orthorhombic Ga2SSe2 in No. 44 by PET-MAD-S 1.6+D3(BJ) (machine-learned potential) -> unit cell volume 236.4 Å³, number of formula units Z 2
Ti5SiC6 in P31m by MACE-MPA-0 (machine-learned potential) -> cell volume 141.6 Å³, number of atoms in the cell 12